Within r2SCAN+U, MnTiGeO5(001) surface (space group Pnma, no. 62) is found to have a surface ionisation energy of 5.81 eV. Within LDA, C14H4S12 (space group P-1, no. 2) (+3% uniaxial strain along [010]) (remark: doubtful: the cells may differ in a second way, such as a distortion that only some of them made, so their differences needn't come from the stated change) is found to have a computed lowest direct band-gap energy E_dir of 0.998 eV. La2SiO5 (10-1) on a CaPdF6 (01-12) substrate was studied in r2SCAN+rVV10, where its work of separation (WoS) equals 0.79 J/m², its shortest interatomic distance across the interface equals 2.29 Å and its dipole-induced potential shift at the interface equals -1.11 eV. Within HSE06, RbPuO3(SeO3) (space group P1) is found to have a computed smallest direct gap of 2.98 eV. Rb2HgF5 (space group C2/c, no. 15) was studied in HSE06, where its computed smallest direct gap equals 1.51 eV and its computed Eg^SOC equals 1.53 eV. Within evGW@r2SCAN, AlP (space group P42/mnm) (+3% biaxial strain in the (100) plane, other dimensions held) is found to have a computed E_gap of 2.78 eV. When unstrained AlP (zincblende, F-43m) is measured, the band gap is 2.43 eV (300 K, indirect). Y5PTe5 (space group C2/m, no. 12) was studied in r2SCAN+rVV10, where its shear elastic modulus equals 36.1 GPa, its modulus of elasticity in tension equals 89.5 GPa, its Poisson coefficient equals 0.24, its volumetric mass density equals 5.62 g/cm³, its bulk modulus of elasticity equals 57.0 GPa and its universal anisotropy index A^U equals 1.1. Ta5Rh (space group C2/m, no. 12) was studied in r2SCAN, where its partial DOS of Ta 5d states at EF per eV and Ta atom equals 0.49 and its partial DOS of Rh 4d states at EF per eV and Rh atom equals 0.27.